Computed values

[r²SCAN] Pt2In3 (space group P-3m1): unit-cell volume = 100.5 Å³, number of atoms in the cell = 5, volume per atom = 20.11 Å³
[r²SCAN] CsGeBr2I (space group Amm2): cell volume = 389.9 Å³, number of atoms in the cell = 10
[r²SCAN] Ga2B6N5P3 (space group P3m1): unit cell volume (Z = 1) = 152.4 Å³, volume per atom = 9.525 Å³
[r²SCAN] MoHf4C2N3 (space group I4mm): volume of the unit cell = 229.9 Å³, number of formula units Z = 2
[r²SCAN] Cs2ZrI6 (cesium hexaiodozirconate) (space group Fm-3m): volume of the unit cell = 1654 Å³, number of formula units Z = 4, volume per atom = 45.93 Å³
[LDA] intermetallic NiAgCu2 (space group P2/m): volume of the unit cell (4 atoms) = 48.16 Å³
[GGA-PBEsol] Zr2N2O (space group I4/mmm): unit cell volume (Z = 2) = 175.2 Å³
[LAK] Ta2Ga (space group I4/mmm): cell volume (6 atoms) = 106.0 Å³
[r²SCAN] intermetallic Ni3ZnAl2 (space group P4/mmm): volume of the conventional unit cell = 70.08 Å³, number of formula units Z = 1
[PET-OMAD-S (machine-learned potential)] AlAuSTe (space group R3m): unit cell volume (hexagonal axes) = 300.3 Å³, number of formula units Z = 3
[GGA-PBEsol] bismuth scandium aluminum nitride BiSc2AlN4 (space group Pmmm): cell volume V = 94.99 Å³, number of atoms in the cell = 8
[r²SCAN] GaLi2BS4 (space group I-4): conventional cell volume = 278.6 Å³, number of formula units Z = 2
[r²SCAN] ZrTa2Tc2Os (space group P3m1): cell volume V (Z = 1) = 98.52 Å³
[HSE06] SrCaLaBiO6 (space group Pc): unit-cell volume (Z = 2) = 296.2 Å³
[r²SCAN] BaGa4Se7 (BGSe) (space group Pc): cell volume (Z = 2) = 646.1 Å³
[GGA-PBE] TeMoO6 (space group P4mm): volume of the conventional unit cell (8 atoms) = 112.2 Å³
[r²SCAN] intermetallic Y2AgGa (space group Fm-3m): unit cell volume (16 atoms) = 375.2 Å³
[r²SCAN] lanthanum rhodium gallium silicide LaRhGa2Si (space group Imm2): cell volume (10 atoms) = 185.9 Å³
[GGA-PBE] lithium neptunium telluride Li2NpTe2 (space group I4/mmm): unit cell volume = 236.6 Å³, number of atoms in the cell = 10, volume per atom = 23.66 Å³
[r²SCAN] V2P (divanadium phosphide) (space group Pnnm): unit cell volume = 464.4 Å³, number of atoms in the cell = 36
[r2SCAN-L] iridium germanide IrGe (space group Pnma): unit cell volume = 128.1 Å³, number of formula units Z = 4, volume per atom = 16.02 Å³
[MACE-MPA-0 (machine-learned potential)] intermetallic NaAg2 (space group Fd-3m): unit cell volume (24 atoms) = 528.1 Å³
[GGA-PBEsol] cadmium indium gallium oxide Cd2InGa3O8 (space group R-3m): unit cell volume (hexagonal axes) = 506.6 Å³, number of formula units Z = 3
[PET-OMAD-S (machine-learned potential)] intermetallic Ir2InSn (space group P4/mmm): unit-cell volume = 66.87 Å³, number of formula units Z = 1
[r²SCAN] In6NP4As (space group P3m1): volume of the conventional unit cell = 292.7 Å³, number of atoms in the cell = 12
[r2SCAN+rVV10] Zn2SiSe4 (space group I-42m): unit cell volume (Z = 2) = 328.9 Å³, volume per atom = 23.49 Å³
[HISS] SrCaSnO4 (space group Pmc21): conventional cell volume (Z = 2) = 191.6 Å³
[LDA] beta-silver monoiodide (space group P63mc): unit cell volume = 129.1 Å³, number of formula units Z = 2, volume per atom = 32.28 Å³
[LDA] intermetallic MgHfRuPt (space group F-43m): unit-cell volume = 247.7 Å³, number of formula units Z = 4, volume per atom = 15.48 Å³
[MS2] Ge3Pb2C3 (space group Fmm2): volume of the conventional unit cell (Z = 4) = 563.9 Å³
[r²SCAN] intermetallic NaHg3 (space group P63/mmc): unit-cell volume (8 atoms) = 195.5 Å³, volume per atom = 24.44 Å³
[HSE06] potassium lithium zirconium fluoride KLiZrF6 (space group P312): unit cell volume = 147.7 Å³, number of formula units Z = 1